La3CaAs3S [No. 187]; DFT (PBEsol); cell volume (8 atoms): 258.0 Å³